Ni₂Ge(001) on an InAs(110) substrate | r²SCAN+rVV10 with HSE06 band edges (remark: this method failed a lab check: a barrier's change between two metals on one substrate) | Schottky barrier height for electrons -0.40 eV | Schottky barrier height for holes 0.69 eV
ZrGe₂(010) on a SnF₄(001) substrate | r²SCAN+rVV10 with HSE06 band edges (remark: this method failed a lab check: a barrier's change between two metals on one substrate) | Schottky barrier height for electrons 0.14 eV | Schottky barrier height for holes 5.40 eV
TbTe(100) on an Y₃Al₅O₁₂(100) substrate | r²SCAN+rVV10 with HSE06 band edges (remark: this method failed a lab check: a barrier's change between two metals on one substrate; 4f levels left out) | Schottky barrier height for electrons 1.39 eV | Schottky barrier height for holes 4.86 eV
AlAs(001) covered by CaAg | r²SCAN with HSE06 band edges (remark: this method failed its lab check) | Schottky barrier height for electrons 0.56 eV | Schottky barrier height for holes 1.43 eV
TiN(001)–KBr(001) (rock salt structure) interface | r²SCAN+rVV10 with HSE06 band edges | Schottky barrier height for electrons 1.38 eV
Si(110) covered by α-FeSi₂ | r²SCAN with HSE06 band edges (remark: this method failed its lab check) | Schottky barrier height for electrons 0.52 eV | Schottky barrier height for holes 0.59 eV; vs measured: FeSi2 on Si: Schottky barrier for electrons = 0.67 eV (n-type Si)
In₂AsP(001) covered by Tb | r²SCAN with HSE06 band edges (remark: this method failed a lab check: a barrier's change between two contacts on one III–V crystal; this method failed a lab check: a barrier's change between two nitrides or other such compounds on Si or Ge; 4f levels left out) | Schottky barrier height for electrons -0.56 eV | Schottky barrier height for holes 1.31 eV
Si(110) covered by ZrSi₂, with Al segregation | r²SCAN with HSE06 band edges (remark: this method failed its lab check) | Schottky barrier height for electrons 0.41 eV | Schottky barrier height for holes 0.70 eV
monolayer WSSe (Se side down) on Ir(111) | r²SCAN+rVV10 with HSE06 band edges (remark: this method failed a lab check: a barrier's change between two contacts, against spectra) | Schottky barrier height for electrons 1.154 eV | Schottky barrier height for holes 0.776 eV
Si(100) covered by MoSi₂, with H segregation | r²SCAN with HSE06 band edges (remark: this method failed its lab check) | Schottky barrier height for electrons 0.65 eV | Schottky barrier height for holes 0.47 eV
ZnO(10-10) covered by Mo₅Si₃ | r²SCAN with HSE06 band edges (remark: this method failed its lab check) | Schottky barrier height for electrons -0.08 eV | Schottky barrier height for holes 2.58 eV
LaMg₃(111) on an InSe(0001) [P-6m2] substrate | r²SCAN+rVV10 with HSE06 band edges (remark: this method failed a lab check: a barrier's change between two metals on one substrate) | Schottky barrier height for electrons 0.759 eV | Schottky barrier height for holes 0.342 eV
SiGe(100) covered by Pt | r²SCAN with HSE06 band edges | Schottky barrier height for electrons 0.934 eV | Schottky barrier height for holes 0.100 eV
TiC(100) on a BaCeO₃(010) substrate | r²SCAN+rVV10 with HSE06 band edges (remark: this method failed a lab check: a barrier's change between two metals on one substrate) | Schottky barrier height for electrons 1.34 eV | Schottky barrier height for holes 2.56 eV
V(110) on a Ba₂OTe(001) substrate, fit 2 | r²SCAN+rVV10 with HSE06 band edges (remark: this method failed a lab check: a barrier's change between two metals on one substrate) | Schottky barrier height for electrons -0.136 eV | Schottky barrier height for holes 2.55 eV
a-Hf₀.₇Al₀.₃O₁.₈₅–AlGaAs₂ interface | r²SCAN with hybrid band edges (remark: a learned potential made the glass; this method failed its lab check) | conduction band offset (insulator relative to the semiconductor) 1.351 eV | valence band offset (barrier for holes) 3.29 eV
PdCu3 on 4H-SiC(0001) | r²SCAN with HSE06 band edges (remark: this method failed its lab check) | Schottky barrier height for electrons 1.59 eV | Schottky barrier height for holes 1.54 eV
Pt3Sn(111) on WO3(−101) (monoclinic tungsten trioxide structure) | r²SCAN+rVV10 with HSE06 band edges | Schottky barrier height for electrons 0.0632 eV
Ba₂Nb₅O₉(001) on an IrF₃(10-11) substrate | r²SCAN+rVV10 with HSE06 band edges (remark: this method failed a lab check: a barrier's change between two metals on one substrate) | Schottky barrier height for electrons 1.73 eV | Schottky barrier height for holes 1.50 eV
BP(001) covered by Nb₃Rh | r²SCAN with HSE06 band edges (remark: this method failed its lab check) | Schottky barrier height for electrons 1.14 eV | Schottky barrier height for holes 0.80 eV
WC(11-20) on a MgNb₂O₆(100) substrate | r²SCAN+rVV10 with HSE06 band edges (remark: this method failed a lab check: a barrier's change between two metals on one substrate) | Schottky barrier height for electrons 0.84 eV | Schottky barrier height for holes 4.34 eV
Co(0001)–YAlO₃(001) (orthorhombic perovskite structure) interface | r²SCAN+rVV10 with HSE06 band edges | Schottky barrier height for electrons 3.31 eV
Pt₂Si(101) on an InSe(0001) [P6₃/mmc] substrate | r²SCAN+rVV10 with HSE06 band edges (remark: this method failed a lab check: a barrier's change between two metals on one substrate) | Schottky barrier height for electrons -0.23 eV | Schottky barrier height for holes 1.35 eV
Si(100) covered by Hf₃Si₂, with S segregation | r²SCAN with HSE06 band edges (remark: this method failed its lab check) | Schottky barrier height for electrons 0.26 eV | Schottky barrier height for holes 0.86 eV
Ag(001)–MgGa₂O₄(001) (spinel structure) interface | r²SCAN+rVV10 with HSE06 band edges | Schottky barrier height for electrons 0.93 eV
CoGa3 on GaAs(001) | r²SCAN with HSE06 band edges (remark: this method failed its lab check) | Schottky barrier height for electrons 0.49 eV | Schottky barrier height for holes 0.74 eV
Zr2Rh on ZnO(000-1) | r²SCAN with HSE06 band edges (remark: this method failed its lab check) | Schottky barrier height for electrons -0.41 eV | Schottky barrier height for holes 2.91 eV
Si(110) covered by Ni₃Si, with Zr segregation | r²SCAN with HSE06 band edges (remark: this method failed its lab check) | Schottky barrier height for electrons 0.44 eV | Schottky barrier height for holes 0.68 eV
NbO(110) on a Bi₂O₂Se(103) substrate | r²SCAN+rVV10 with HSE06 band edges (remark: this method failed a lab check: a barrier's change between two metals on one substrate) | Schottky barrier height for electrons -0.962 eV | Schottky barrier height for holes 1.91 eV
a-P₂Si₂O₉–GaN interface | r²SCAN with hybrid band edges (remark: a learned potential made the glass; this method failed a lab check: barrier for electrons) | conduction band offset (insulator relative to the semiconductor) 4.27 eV
Ni(001)–ZrO₂(111) (baddeleyite structure) interface | r²SCAN+rVV10 with HSE06 band edges | Schottky barrier height for electrons 1.65 eV; vs measured: Ni on ZrO2: Schottky barrier for electrons = 3.2 eV (ALD film on (100) Si, internal photoemission)
Co on CdTe(110) | r²SCAN with HSE06 band edges (remark: this method failed a lab check: a barrier's change between two contacts on one III–V crystal; this method failed a lab check: a barrier's change between two nitrides or other such compounds on Si or Ge) | Schottky barrier height for electrons 0.23 eV | Schottky barrier height for holes 1.02 eV; vs measured: Co on CdTe: Schottky barrier for electrons = 0.7 eV (single crystal, n-type, chemically etched (Br in methanol) surface, approximate, I-V)